Computed values

| Formula | Space group | Method | Result |
|---|---|---|---|
| MgBeS2 | I-42d | r2SCAN meta-GGA | unit cell volume (Z = 4) 290.4 Å³; volume per atom 18.15 Å³ |
| MnMg₂In | #225 | PW91 | unit cell volume (Z = 4) 318.7 Å³ |
| ZrCr₃N₄ | #65 | CHGNet 0.3.0 (machine-learned potential) | unit cell volume (Z = 2) 154.9 Å³; volume per atom 9.684 Å³ |
| alpha-FeSO₄ | - | r2SCAN+U | unit cell volume 285.8 Å³; number of formula units Z 4 |
| NaHfVSe₄ | #8 | r2SCAN+rVV10 | unit cell volume 341.3 Å³; number of formula units Z 2; volume per atom 24.38 Å³ |
| NiP₂ | #58 | r2SCAN meta-GGA | unit cell volume (6 atoms) 82.32 Å³; volume per atom 13.72 Å³ |
| LiAgIn₂Se₄ | #82 | MACE-MPA-0+D3(BJ) (machine-learned potential) | unit cell volume 424.7 Å³; number of formula units Z 2; volume per atom 26.54 Å³ |
| Ti₃WC₄ | #166 | HSE12+SOC | unit cell volume (hexagonal axes) 239.0 Å³; number of formula units Z 3 |
| Na₃AuN₄ | #164 | r2SCAN meta-GGA | unit cell volume 119.8 Å³; number of atoms in the cell 8 |
| PdAgSn₆ | #148 | DFT (PBEsol) | unit cell volume (hexagonal axes) 582.5 Å³; number of atoms in the cell 24 |
| Sr₂PdCd | #123 | vdW-DF2 | unit cell volume (Z = 1) 125.3 Å³ |
| Hf₃In₄ | #127 | DFT (PBEsol) | unit cell volume 316.5 Å³; number of formula units Z 2 |
| 6H-perovskite Ba₃MgIr₂O₉ | - | r2SCAN meta-GGA | unit cell volume 412.2 Å³; number of formula units Z 2 |
| CoPt₂Ni | #25 | MACE-MPA-0 (machine-learned potential) | unit cell volume (4 atoms) 54.40 Å³ |
| Mg2Sr | Fd-3m | DFT (PBEsol) | unit cell volume 731.8 Å³; number of formula units Z 8; volume per atom 30.49 Å³ |
| Ir₄MgCd₂Si | #38 | r2SCAN meta-GGA | unit cell volume (Z = 4) 482.2 Å³ |
| Ge₃CSi₄O₁₆ | #5 | MACE-MPA-0 (machine-learned potential) | unit cell volume (48 atoms) 681.1 Å³ |
| SnGeSi₆ | #38 | DFT (PBEsol) | unit cell volume 350.5 Å³; number of formula units Z 2 |
| Ta2O5 | Cmmm | PET-OMat-S+D3(BJ) (machine-learned potential) | unit cell volume (14 atoms) 196.0 Å³ |
| LiRhIn₂ | #225 | DFT (PBEsol) | unit cell volume (Z = 4) 265.1 Å³; volume per atom 16.57 Å³ |
| CoTi2Te4 | C2/m | r2SCAN meta-GGA | unit cell volume 314.0 Å³; number of formula units Z 2 |
| HfSn2 | P6222 | PET-OMAD-S (machine-learned potential) | unit cell volume (Z = 3) 196.1 Å³ |
| cubic perovskite CsNbO₃ | - | MACE-MPA-0 (machine-learned potential) | unit cell volume 73.01 Å³; number of formula units Z 1 |
| AgCuZnGeTe₄ | #82 | HSE06 hybrid DFT | unit cell volume (Z = 2) 465.9 Å³ |